Computed values

[r2SCAN+rVV10] LiBrCl4 [P-1]: volume of the conventional unit cell (Z = 2) = 298.0 Å³
[r2SCAN+rVV10] WSi2N4 [P63/mmc]: unit cell volume = 142.8 Å³, number of atoms in the cell = 14